DFT results

Formula & Symmetry & Theory & Relative mass loss Δm/m$_{0}$ for the first O$_{2}$ release step [%] \\
\hline
IrBiO$_{4}$ & P2$_{1}$/c & r2SCAN meta-GGA & 1.1 \\
alpha-tin(II) oxide & - & r²SCAN+rVV10 & 11.9 \\